DFT results

Calculations on Ge3 La1 Ru1 (space group I4mm) with PBEsol yield a conventional cell volume (10 atoms) of 194.5 Å³ and a volume per atom of 19.45 Å³.
Calculations on Br1 Ca3 Cl2 Sb1 (space group P4/mmm) with vdW-DF2 yield a unit cell volume of 227.9 Å³ and a number of atoms in the cell of 7.
Calculations on C1 N1 Ru2 Ti2 (space group Imm2) with PET-OMAD-S (machine-learned potential) yield a conventional cell volume of 140.1 Å³ and a number of formula units Z of 2.
With PET-OMat-S (machine-learned potential), we obtain for PbSnSeTe (space group P4/mmm) a unit cell volume of 127.4 Å³, a number of atoms in the cell of 4 and a volume per atom of 31.85 Å³.